Computed values

1. InAlN2 [Pmn21], -0.8% uniaxial strain along [010]: HLE16 calculated E_g^dir 1.831 eV; vs experiment: Al0.5In0.5N (alloy, wurtzite, P63mc): optical gap 2.56 eV (film, sputtered on sapphire, degenerate n-type 10^20-10^21 cm-3, Burstein-Moss shifted)
2. CoCu4Ni3 [R3m, No. 160]: DFT (PBEsol) net magnetization 0.31 μB per atom
3. Sr3CaPu2N6 [C2/m]: r2SCAN meta-GGA net magnetization 0.50 μB per atom
4. Ba2K3NpSe6 [C2/m, No. 12]: r2SCAN+rVV10 distance to the convex hull 42 meV atom⁻¹, cohesion energy 4.12 eV per atom, D_calc 4.59 g/cm³, formation enthalpy with spin-orbit coupling -1.760 eV per atom
5. Cu2InO4Sc [P-3m1, No. 164], N_O, Wyckoff position 2d (1/3, 2/3, 0.41): r2SCAN with HSE06 band edges (remark: further charges may be stable) (0/-) charge transition level above the VBM 0.62 eV, (0/-) charge transition level below the CBM 1.49 eV
6. BeMgP4Si2 [C2, No. 5]: r2SCAN+rVV10 D_calc 2.38 g/cm³, energy above the convex hull of competing phases 32 meV atom⁻¹, cohesion energy 4.14 eV per atom
7. FeNb3S6 [P6322], (10-11) surface, ending in S over Nb, S, S, Nb, S and Fe and, on the other side, ending in S over Nb, S, S, Nb, S, S, Nb, S and Fe: r2SCAN meta-GGA avg. surface energy γ_s 1.36 J m⁻², mean direction-averaged surface stress (tensile positive) 0.3 N/m
8. Mn2NiO6 [P-31m, No. 162]: r2SCAN+U reflectivity at 450 nm 25 %, reflectivity at 550 nm 22 %, reflectivity at 633 nm 17 %, reflectivity at 650 nm 19 %
9. Ba2Cu2LaO8Ta (103) surface [P4/mmm, No. 123], outermost layer half a plane of O, subsurface O, from the bulk band edges: r2SCAN meta-GGA surface electron affinity χ 4.82 eV
10. O24Sc7V9 [P1, No. 1]: r2SCAN+U and HSE06 position of the strongest infrared absorption band 409 cm^-1, intensity of the strongest IR band 3366 km/mol, total IR intensity 40056 km/mol, highest polar LO phonon frequency 738 cm^-1
11. BiIO3Te [P2_1/c, No. 14]: r2SCAN+rVV10 ΔE_f -1.11 eV per atom
12. CrCu2S4 [P-42m, No. 111]: r2SCAN+rVV10 distance to the convex hull 153 meV atom⁻¹, cohesion energy 3.90 eV per atom, D_calc 3.67 g/cm³